InTe (indium telluride), freestanding sheet, bilayer, parallel stacking, Te over In by PBE+D3(BJ) → binding energy of the two layers 0.305 J/m²